First-principles data

At the HSE12s level, Ti2WAl2 (P4/mbm) shows a unit cell volume (Z = 2) of 157.9 Å³.
At the PBEsol level, Au2AgZn (P4/mmm) shows a unit cell volume of 64.20 Å³ and a number of atoms in the cell of 4.
At the r2SCAN level, orthorhombic NbCoPd intermetallic (Cmcm, No. 63) shows a unit cell volume (Z = 4) of 173.0 Å³.
At the AM05 level, beta′-AgMg shows a unit cell volume of 35.49 Å³ and a number of atoms in the cell of 2.
According to MACE-MPA-0 (machine-learned potential), LaIn6 (P4/nbm) has a unit cell volume (14 atoms) of 390.6 Å³ and a volume per atom of 27.90 Å³.
At the r2SCAN level, hexagonal Zr5As3 (zirconium arsenide) (P6_3/mcm, No. 193) shows a unit cell volume (Z = 2) of 312.0 Å³.
According to PBEsol, Zn3Se2S (Cmc21) has a unit cell volume of 511.4 Å³ and a number of atoms in the cell of 24.
At the MACE-MPA-0 (machine-learned potential) level, Ru3ZnSiGe (I4/mmm) shows a unit cell volume of 322.0 Å³ and a number of atoms in the cell of 24.
At the PBEsol level, monoclinic O2STi2 (C2, No. 5) shows a unit cell volume of 250.1 Å³ and a number of atoms in the cell of 20.
According to HSE06+D3, monoclinic C18Cl12 (C2/c, No. 15) has a unit cell volume (120 atoms) of 2378 Å³.
According to r2SCAN+U, triclinic Ag2Fe2ZrO5 (silver iron zirconium oxide) (P1, No. 1) has a unit cell volume of 1019 Å³ and a number of formula units Z of 8.
At the r2SCAN+rVV10 level, Fe2(S2)(SO4)2·22H2O (P-1) shows a unit cell volume of 692.0 Å³, a number of formula units Z of 1 and a volume per atom of 8.650 Å³.
According to rev-vdW-DF2, hexagonal BiClSe (P6_3mc, No. 186) has a unit cell volume (Z = 2) of 178.5 Å³ and a volume per atom of 29.75 Å³.
At the r2SCAN level, tetragonal ThMnPdGe2 (thorium manganese palladium germanide) (I-4m2, No. 119) shows a unit cell volume of 189.4 Å³, a number of atoms in the cell of 10 and a volume per atom of 18.94 Å³.
According to PBE+U, FeCoTe3O8 (C2) has a unit cell volume of 805.0 Å³ and a number of formula units Z of 4.
At the GFN1-xTB (tight binding) level, trigonal SnGe2 (tin germanide) (P-3m1, No. 164) shows a unit cell volume (6 atoms) of 162.1 Å³.
According to r2SCAN, BaIn4Pb4 (I4/mmm) has a unit cell volume of 565.2 Å³ and a number of formula units Z of 2.
At the r2SCAN level, tetragonal AsCdCeO (P4/nmm, No. 129) shows a unit cell volume (Z = 2) of 162.6 Å³.
At the PBEsol level, W2FePt9 (P4/mmm) shows a unit cell volume of 178.4 Å³, a number of formula units Z of 1 and a volume per atom of 14.87 Å³.
According to r2SCAN, monoclinic TaTi2Nb3Pt2 intermetallic (C2, No. 5) has a unit cell volume of 268.4 Å³ and a number of formula units Z of 2.
According to r2SCAN+U, monoclinic RaThTi2O6 (radium thorium titanium oxide) (P2_1, No. 4) has a unit cell volume of 266.2 Å³ and a number of atoms in the cell of 20.
According to HSEsol, Li4SnTe4 (Pnma) has a unit cell volume of 1018 Å³, a number of formula units Z of 4 and a volume per atom of 28.27 Å³.
According to PBEsol, rhombohedral BeCd2ZnTe4 (beryllium cadmium zinc telluride) (R3m, No. 160) has a unit cell volume (hexagonal axes, Z = 3) of 707.1 Å³.
At the r2SCAN level, In2SbBi (P-4m2) shows a unit cell volume of 147.5 Å³, a number of formula units Z of 1 and a volume per atom of 36.87 Å³.